First-principles data

crystal & space group & theory & result \\
\hline
BaCa3 & P4/mmm & DFT (r2SCAN) & cell volume 193.8 Å³; number of formula units Z 1 \\
cadmium beryllium tin oxide Cd24Be7SnO32 & Cm, monoclinic & hybrid DFT (HSE06) & cell volume (128 atoms) 1733 Å³ \\
hafnium zirconium titanium sulfide HfZrTiS6 & R3, rhombohedral & rVV10 & cell volume (hexagonal axes, Z = 3) 588.4 Å³ \\
Zn5TeS2Se2 & P1 & r2SCAN+D4 & cell volume 221.8 Å³; number of formula units Z 1 \\
Hf6N2O & P-31m, trigonal & AM05 & cell volume (Z = 1) 133.6 Å³; volume per atom 14.84 Å³ \\
Ge3Sn3Si2 & Cm, monoclinic & DFT-PBEsol & cell volume (16 atoms) 417.1 Å³; volume per atom 26.07 Å³ \\
GeSiC3 & R-3m & rev-vdW-DF2 & cell volume (hexagonal axes, 30 atoms) 314.7 Å³ \\
erbium cobalt silver boride ErCoAgB2 & I-4m2, tetragonal & MACE-MPA-0 (machine-learned potential) & cell volume (10 atoms) 125.2 Å³ \\
BaAg2SiS3Se & Cm, monoclinic & DFT-PBEsol & cell volume 366.5 Å³; number of formula units Z 2 \\
zirconium selenide ZrSe2 & P4_2/nmc, tetragonal & DFT-PBE & cell volume 146.5 Å³; number of atoms in the cell 6; volume per atom 24.42 Å³ \\
strontium magnesium oxide Sr2Mg3O5 & C2/m, monoclinic & DFT (r2SCAN) & cell volume 504.4 Å³; number of formula units Z 4 \\
Cu3NiSi4O12 & P2/m, monoclinic & r2SCAN+U & cell volume (20 atoms) 231.6 Å³ \\